DFT results

AM05 run on cubic Co1 Ni7 [Fm-3m] finished: total magnetic moment = 6.08 μB/formula unit
v2-sregTM run on MgAgAs-type ErAuSn (remark: other calculations of this phase find no net moment) finished: total magnetic moment = 2.85 μB/formula unit
r2SCAN run on Zn8PtTe7 [F-43m] finished: total magnetic moment = 0.00 μB/formula unit
r2SCAN run on Ca2La2Mg3 [Cmmm] finished: total magnetic moment = 0.00 μB/formula unit
r2SCAN run on Fr2MnH5 [I4mm] finished: total magnetic moment = 0.00 μB/formula unit
r2SCAN run on BaAgF4 [C2/c] finished: total magnetic moment = 1.00 μB/formula unit
PBE run on orthorhombic Ca2 Fe4 Ge3 Sr2 [Cmcm] (remark: another spin order may be lower) finished: total magnetic moment = 7.18 μB/formula unit
r2SCAN run on rhombohedral Bi1 Gd1 O3 [R-3] finished: total magnetic moment = 0.00 μB/formula unit